| Compound | Symmetry | System | Method | Remark | Result |
|---|---|---|---|---|---|
| Mg$_{2}$ZnF$_{6}$ | Pnnm | CB electrons | r2SCAN+SOC | - | thermoelectric power (TEP) at 900 K with doping of 1e+18 per cubic centimetre -561 uV/K; thermoelectric power (TEP) at 900 K with doping of 1e+19 per cubic centimetre -364 uV/K; thermoelectric power (TEP) at 900 K with doping of 1e+20 per cubic centimetre -178 uV/K |
| Ca$_{5}$(BO$_{3}$)$_{3}$F | Cm | mobile holes (h⁺) | r2SCAN+SOC | - | thermoelectric power (TEP) at 900 K with doping of 1e+18 per cubic centimetre 791 uV/K; thermoelectric power (TEP) at 900 K with doping of 1e+19 per cubic centimetre 593 uV/K; thermoelectric power (TEP) at 900 K with doping of 1e+20 per cubic centimetre 394 uV/K; thermoelectric power (TEP) at 900 K with doping of 1e+21 per cubic centimetre 194 uV/K |
| SrAu$_{2}$F$_{12}$ | P$\bar{4}$m2 | CB electrons | HSE06+SOC | - | thermoelectric power (TEP) at 900 K with doping of 1e+18 per cubic centimetre -764 uV/K; thermoelectric power (TEP) at 900 K with doping of 1e+19 per cubic centimetre -566 uV/K; thermoelectric power (TEP) at 900 K with doping of 1e+20 per cubic centimetre -369 uV/K; thermoelectric power (TEP) at 900 K with doping of 1e+21 per cubic centimetre -178 uV/K |
| Ag$_{2}$HgGeS$_{4}$ | I$\bar{4}$2m | CB electrons | r2SCAN+SOC | The undoped crystal's own electrons and holes change the coefficient by 10 μV/K or more up to 10¹⁸ per cm³ at 900 K, and the second set's often at heavier doping and lower temperature too. Those values hang on the gap, and on giving electrons and holes the same relaxation time. r2SCAN usually makes a gap too narrow. HSE06 gives these bands a gap of 1.22 eV | thermoelectric power (TEP) at 900 K with doping of 1e+18 per cubic centimetre -236 uV/K; thermoelectric power (TEP) at 900 K with doping of 1e+19 per cubic centimetre -196 uV/K; thermoelectric power (TEP) at 900 K with doping of 1e+20 per cubic centimetre -82 uV/K |
| HgZnTe2 | P-4m2 | electrons | HSE06+SOC | - | thermoelectric power (TEP) at 900 K with doping of 1e+18 per cubic centimetre -298 uV/K; thermoelectric power (TEP) at 900 K with doping of 1e+19 per cubic centimetre -140 uV/K |
| BaBi$_{2}$O$_{6}$ | P$\bar{3}$1m | mobile holes (h⁺) | r2SCAN+SOC | - | thermoelectric power (TEP) at 900 K with doping of 1e+18 per cubic centimetre 896 uV/K; thermoelectric power (TEP) at 900 K with doping of 1e+19 per cubic centimetre 698 uV/K; thermoelectric power (TEP) at 900 K with doping of 1e+20 per cubic centimetre 499 uV/K; thermoelectric power (TEP) at 900 K with doping of 1e+21 per cubic centimetre 301 uV/K |
| GaAl2Sb3 | Cc | electrons | r2SCAN+SOC | The undoped crystal's own electrons and holes change the coefficient by 10 μV/K or more up to 10¹⁸ per cm³ at 900 K, and the second set's often at heavier doping and lower temperature too. Those values hang on the gap, and on giving electrons and holes the same relaxation time. r2SCAN usually makes a gap too narrow. HSE06 gives these bands a gap of 1.35 eV | thermoelectric power (TEP) at 900 K with doping of 1e+18 per cubic centimetre -672 uV/K; thermoelectric power (TEP) at 900 K with doping of 1e+19 per cubic centimetre -496 uV/K; thermoelectric power (TEP) at 900 K with doping of 1e+20 per cubic centimetre -300 uV/K; thermoelectric power (TEP) at 900 K with doping of 1e+21 per cubic centimetre -125 uV/K |
| GeAsTe$_{3}$ | P$\bar{3}$1m | mobile holes (h⁺) | HSE06+SOC | - | thermoelectric power (TEP) at 900 K with doping of 1e+18 per cubic centimetre -56 uV/K; thermoelectric power (TEP) at 900 K with doping of 1e+19 per cubic centimetre 370 uV/K; thermoelectric power (TEP) at 900 K with doping of 1e+20 per cubic centimetre 259 uV/K; thermoelectric power (TEP) at 900 K with doping of 1e+21 per cubic centimetre 86 uV/K |
| CaPb$_{3}$ | Pm$\bar{3}$m | mobile holes (h⁺) | r2SCAN+SOC | The undoped crystal's own electrons and holes change the coefficient by 10 μV/K or more up to 10²⁰ per cm³ at 300 K, up to 10²¹ at 600 K and up to 10²¹ at 900 K, and the second set's often at heavier doping and lower temperature too. Those values, of which some even have their sign reversed, hang on the overlap, and on giving electrons and holes the same relaxation time. r2SCAN can close a real gap. HSE06 gives these bands no gap | thermoelectric power (TEP) at 900 K with doping of 1e+18 per cubic centimetre -23 uV/K; thermoelectric power (TEP) at 900 K with doping of 1e+19 per cubic centimetre -22 uV/K; thermoelectric power (TEP) at 900 K with doping of 1e+20 per cubic centimetre -19 uV/K; thermoelectric power (TEP) at 900 K with doping of 1e+21 per cubic centimetre 14 uV/K |
| BaSiO$_{3}$ | C2/c | mobile holes (h⁺) | r2SCAN+SOC | The holes are so heavy that they may hop rather than move in bands, which the calculation assumes | thermoelectric power (TEP) at 900 K with doping of 1e+18 per cubic centimetre 837 uV/K; thermoelectric power (TEP) at 900 K with doping of 1e+19 per cubic centimetre 639 uV/K; thermoelectric power (TEP) at 900 K with doping of 1e+20 per cubic centimetre 440 uV/K; thermoelectric power (TEP) at 900 K with doping of 1e+21 per cubic centimetre 245 uV/K |
| Hf$_{3}$ZrO$_{8}$ | P$\bar{1}$ | mobile holes (h⁺) | HSE06+SOC | - | thermoelectric power (TEP) at 900 K with doping of 1e+18 per cubic centimetre 786 uV/K; thermoelectric power (TEP) at 900 K with doping of 1e+19 per cubic centimetre 588 uV/K; thermoelectric power (TEP) at 900 K with doping of 1e+20 per cubic centimetre 389 uV/K; thermoelectric power (TEP) at 900 K with doping of 1e+21 per cubic centimetre 191 uV/K |
| Rb$_{2}$SrP$_{2}$O$_{7}$ | C2/c | CB electrons | HSE06+SOC | - | thermoelectric power (TEP) at 900 K with doping of 1e+18 per cubic centimetre -542 uV/K; thermoelectric power (TEP) at 900 K with doping of 1e+19 per cubic centimetre -345 uV/K; thermoelectric power (TEP) at 900 K with doping of 1e+20 per cubic centimetre -159 uV/K |